## Ta3Sr2Ba5O15 (I4)
r2SCAN results
N(EF): 0.36 per eV per atom

## Y2Pt4PbGa (P-3m1)
LDA results
calculated band gap: 0.00 eV